We ran r²SCAN+rVV10 on Ac3SnI3 [I4132, No. 214] and found that its unit cell volume (Z = 8) is 2380 Å³.
When SrPd7 [Fm-3m, No. 225] is calculated with DFT-PBEsol, the unit cell volume is 509.6 Å³ and the number of formula units Z is 4.
We ran rSCAN on Ti [Im-3m] and found that its volume of the conventional unit cell is 34.13 Å³ and its number of atoms in the cell is 2.
When Ba4MgZn3Ge4 [I-42m, No. 121] is calculated with PET-OMat-S (machine-learned potential), the volume of the unit cell is 667.8 Å³ and the number of formula units Z is 2.
We ran DFT-HSE06 on Pb3GeSe4 [R-3m, No. 166] and found that its unit-cell volume (hexagonal axes) is 658.4 Å³ and its number of formula units Z is 3.
When Sb2O3 [Pnma, No. 62] is calculated with DFT-r2SCAN, the unit-cell volume (Z = 4) is 369.2 Å³.
We ran DFT-PBEsol on HfNbCN [P2/m, No. 10] and found that its unit cell volume is 90.06 Å³ and its number of formula units Z is 2.
We ran DFT-r2SCAN on VCr3W2 [Amm2, No. 38] and found that its cell volume V is 158.3 Å³ and its number of atoms in the cell is 12.
We ran rev-vdW-DF2 on O [Cmcm, No. 63] and found that its conventional cell volume is 97.26 Å³ and its number of atoms in the cell is 8.
We ran SevenNet-l3i5 (machine-learned potential) on MoPdNi2Ge2 [P4mm, No. 99] and found that its cell volume is 82.73 Å³ and its number of formula units Z is 1.
When PtGeS [Pca21, No. 29] is calculated with DFT-HSE06, the volume of the unit cell (12 atoms) is 202.6 Å³.
When Ca3ZnAl3In2 [P-62m, No. 189] is calculated with SevenNet-0 (machine-learned potential), the unit cell volume is 212.0 Å³ and the number of formula units Z is 1.
When Li2GaAlGe2 [P-4m2] is calculated with DFT-PBE, the cell volume is 110.2 Å³ and the number of atoms in the cell is 6.
We ran vdW-DF3-opt2 on ZrO2 [Pca21, No. 29] and found that its unit cell volume is 136.3 Å³ and its number of formula units Z is 4.
When fluorite-type PbF2 is calculated with BLYP, the unit-cell volume is 225.9 Å³ and the number of atoms in the cell is 12.
When AgAuBr3Cl [Cc] is calculated with HSE06+D3(BJ), the cell volume is 634.1 Å³, the number of formula units Z is 4 and the volume per atom is 26.42 Å³.
We ran PET-MAD-S 1.6 (machine-learned potential) on ScIn2AlN4 [Amm2, No. 38] and found that its unit-cell volume is 223.1 Å³ and its number of atoms in the cell is 16.
When In2AlGa2As5 [P1] is calculated with vdW-DF, the volume of the unit cell is 276.1 Å³, the number of atoms in the cell is 10 and the volume per atom is 27.61 Å³.
We ran PBE0 on Hf2InC MAX phase and found that its volume of the unit cell is 141.0 Å³ and its number of atoms in the cell is 8.
When C14H12Ag2F6N4S4 [P-1, No. 2] is calculated with r²SCAN+rVV10, the conventional cell volume is 523.7 Å³ and the number of atoms in the cell is 42.
When CaMgSb [I4/mmm, No. 139] is calculated with TM, the unit cell volume is 312.2 Å³ and the number of formula units Z is 4.
When 2H-CdI2 [P-3m1] is calculated with r²SCAN+rVV10, the cell volume V (Z = 1) is 108.3 Å³ and the volume per atom is 36.09 Å³.
We ran r²SCAN+rVV10 on CsRb4P4 [C2/m] and found that its conventional cell volume is 560.2 Å³ and its number of formula units Z is 2.
We ran DFT-r2SCAN on NaLaS2 [I41/amd, No. 141] and found that its unit cell volume is 408.8 Å³ and its number of atoms in the cell is 16.